DFT results

formula; symmetry; theory; result
LaYIr2Al; Imm2; r²SCAN; unit cell volume (10 atoms) 212.6 Å³
HoCdIO6; P-31c; GGA-PBE; "unit cell volume 245.3 Å³; number of atoms in the cell 18"
tetragonal LaYLu₂O₆; P4/mmm; GGA-PBEsol; unit cell volume (10 atoms) 145.4 Å³
TaNiSi4; R-3m; GGA-PBE; "unit cell volume (hexagonal axes, Z = 3) 270.6 Å³; volume per atom 15.03 Å³"
cubic Ca₆Si₂O; Fm3̄m; SG4; unit cell volume (36 atoms) 853.1 Å³
WNb2Mo4; R3m; r²SCAN; "unit cell volume (hexagonal axes) 352.0 Å³; number of atoms in the cell 21"
rhombohedral (H₃O)Cl; R3m; r²SCAN+D4; "unit cell volume (hexagonal axes) 168.5 Å³; number of formula units Z 3; volume per atom 11.23 Å³"
triclinic ZnIn₃AsSe₄; P1; PET-MAD-S 1.6+D3(BJ) (machine-learned potential); "unit cell volume (9 atoms) 244.3 Å³; volume per atom 27.14 Å³"
rhombohedral Ag₃WO₃F₃; R3; r²SCAN; "unit cell volume (hexagonal axes) 420.6 Å³; number of formula units Z 3"
trigonal Fe₅Sn; P3̄m1; r²SCAN; "unit cell volume 78.99 Å³; number of atoms in the cell 6"
Ba2LaRuO6; C2/m; r²SCAN; "unit cell volume (20 atoms) 313.6 Å³; volume per atom 15.68 Å³"
cubic W₃Ru; Pm3̄n; PET-OMAD-S (machine-learned potential); unit cell volume (Z = 2) 122.2 Å³
delafossite AgInO₂; -; r²SCAN+rVV10; unit cell volume (hexagonal axes, 12 atoms) 174.8 Å³
BaPtSn2Si; I4mm; mBEEF; "unit cell volume 240.3 Å³; number of atoms in the cell 10; volume per atom 24.03 Å³"
orthorhombic Y₆Ni₂Sb; Immm; r²SCAN; "unit cell volume (Z = 4) 931.7 Å³; volume per atom 25.88 Å³"
monoclinic La₂Ni₁₅In₁₁; Cm; r²SCAN; unit cell volume (56 atoms) 910.6 Å³